Computed values

Bi3Rh3O11 (Pn-3) (gap: HSE06, wavelength: 248, period: 100, width: 30, height: 150) was studied in PBEsol, with independent particles, where its film's refractive index n at 248 nm equals 2.83 and its film's extinction coefficient k at 248 nm equals 1.90. Within r2SCAN+U with the gap of VASP's G0W0@r2SCAN, with independent particles, Mn2VO5 (C2/c) (gap: G0W0, wavelength: 248, period: 100, width: 30, height: 150) is found to have a film's refractive index n at 248 nm of 2.24 and a film's extinction coefficient k at 248 nm of 1.25.